DFT results

When Ge on La's site next to Si on La's site in hexagonal La2O3 (space group P-3m1) is calculated with HSE06 (remark: shallow levels aren't counted), the most positive stable net charge is 2 e.